Simulation summary

Crystal; Space group; Method; Hull distance [meV atom⁻¹]; Cohesive energy (E_coh) [eV atom⁻¹]; Mass density [g/cc]
AgHF₄; Cmcm, No. 63; r2SCAN+rVV10; 48; 2.80; 4.30